DFT results

delafossite LaCuO<sub>2</sub> [R-3m]
functional: r²SCAN+U, harmonic
ratio of the lowest phonon gap's upper edge to its lower (1 if there is no gap) by r2SCAN+U: 1.31
zero-point energy by r2SCAN+U: 49.6 meV per atom
vibrational entropy at 298 K by r2SCAN+U: 110.4 J/(mol K)